Computed values

Sr5Se3STe in Cm by DFT (r2SCAN) -> average bond length from Se to its 6 closest atoms 3.156 Å, average bond length from S to its 6 closest atoms 3.104 Å